- Y4SbSe3 (Cmmm): r2SCAN+rVV10 imaginary part of the interband dielectric function at 0.5 eV 62, imaginary part of the interband dielectric function at 0.75 eV 24, imaginary part of the interband dielectric function at 1 eV 9.1, imaginary part of the interband dielectric function at 1.25 eV 4.9, imaginary part of the interband dielectric function at 1.5 eV 3.9, imaginary part of the interband dielectric function at 2 eV 2.9
- Ni3Al15Ge4 (Im-3m): r²SCAN imaginary part of the interband dielectric function at 0.5 eV 39, imaginary part of the interband dielectric function at 0.75 eV 39, imaginary part of the interband dielectric function at 1 eV 40, imaginary part of the interband dielectric function at 1.25 eV 55, imaginary part of the interband dielectric function at 1.5 eV 52, imaginary part of the interband dielectric function at 2 eV 42
- YMg2Ga2 (I4/mmm): r²SCAN imaginary part of the interband dielectric function at 3 eV 12, imaginary part of the interband dielectric function at 5 eV 6.9
- Ca3Zn2Bi4 (C2/m): r2SCAN+rVV10 imaginary part of the interband dielectric function at 0.5 eV 9.0, imaginary part of the interband dielectric function at 0.75 eV 6.2, imaginary part of the interband dielectric function at 1 eV 6.1, imaginary part of the interband dielectric function at 1.25 eV 6.0, imaginary part of the interband dielectric function at 1.5 eV 7.4, imaginary part of the interband dielectric function at 2 eV 15
- YCu2Al (R-3m): r²SCAN imaginary part of the interband dielectric function at 0.5 eV 62, imaginary part of the interband dielectric function at 0.75 eV 47, imaginary part of the interband dielectric function at 1 eV 44, imaginary part of the interband dielectric function at 1.25 eV 21, imaginary part of the interband dielectric function at 1.5 eV 15, imaginary part of the interband dielectric function at 2 eV 13
- SrPtSnSi2 (I4mm): r²SCAN imaginary part of the interband dielectric function at 0.5 eV 48, imaginary part of the interband dielectric function at 0.75 eV 32, imaginary part of the interband dielectric function at 1 eV 29, imaginary part of the interband dielectric function at 1.25 eV 29, imaginary part of the interband dielectric function at 1.5 eV 16, imaginary part of the interband dielectric function at 2 eV 15
- Mg4RhPt3 (P4/mmm): r²SCAN imaginary part of the interband dielectric function at 3 eV 8.0, imaginary part of the interband dielectric function at 5 eV 5.0
- Ba2Ir3As4 (Fmmm): r²SCAN imaginary part of the interband dielectric function at 3 eV 18, imaginary part of the interband dielectric function at 5 eV 8.9
- TmMnGe (Pnma): r²SCAN imaginary part of the interband dielectric function at 0.5 eV 34, imaginary part of the interband dielectric function at 0.75 eV 28, imaginary part of the interband dielectric function at 1 eV 23, imaginary part of the interband dielectric function at 1.25 eV 22, imaginary part of the interband dielectric function at 1.5 eV 19, imaginary part of the interband dielectric function at 2 eV 17
- Li3CuP3 (C2/m): r²SCAN imaginary part of the interband dielectric function at 0.5 eV 12, imaginary part of the interband dielectric function at 0.75 eV 4.5, imaginary part of the interband dielectric function at 1 eV 3.0, imaginary part of the interband dielectric function at 1.25 eV 3.0, imaginary part of the interband dielectric function at 1.5 eV 2.9, imaginary part of the interband dielectric function at 2 eV 4.4
- Zr3NiPt2Zn3 (P-62m): r²SCAN imaginary part of the interband dielectric function at 0.5 eV 100, imaginary part of the interband dielectric function at 0.75 eV 49, imaginary part of the interband dielectric function at 1 eV 27, imaginary part of the interband dielectric function at 1.25 eV 21, imaginary part of the interband dielectric function at 1.5 eV 23, imaginary part of the interband dielectric function at 2 eV 27
- Sc8CN3 (R-3m): r²SCAN imaginary part of the interband dielectric function at 3 eV 6.1, imaginary part of the interband dielectric function at 5 eV 7.6
- La6Rh2IrTe3 (C2/m): r2SCAN+rVV10 imaginary part of the interband dielectric function at 3 eV 14, imaginary part of the interband dielectric function at 5 eV 9.5
- Ti2AuZn (P4/mmm): r²SCAN imaginary part of the interband dielectric function at 3 eV 13, imaginary part of the interband dielectric function at 5 eV 6.7
- ScRh2Bi (Fm-3m): r²SCAN imaginary part of the interband dielectric function at 0.5 eV 36, imaginary part of the interband dielectric function at 0.75 eV 13, imaginary part of the interband dielectric function at 1 eV 11, imaginary part of the interband dielectric function at 1.25 eV 16, imaginary part of the interband dielectric function at 1.5 eV 20, imaginary part of the interband dielectric function at 2 eV 15
- Ca2Cu3Ga2 (C2/m): r²SCAN imaginary part of the interband dielectric function at 3 eV 7.3, imaginary part of the interband dielectric function at 5 eV 5.4